Calculated properties

r²SCAN run on SrHgAs (space group P-6m2, #187) (remark: doubtful: the cell is unstable against strain in DFT) finished: elastic stiffness coefficient c11 = 33.23 GPa, elastic stiffness coefficient c12 = 91.96 GPa, elastic stiffness coefficient c13 = 19.04 GPa, elastic stiffness coefficient c33 = 66.44 GPa, elastic stiffness coefficient c44 = 20.96 GPa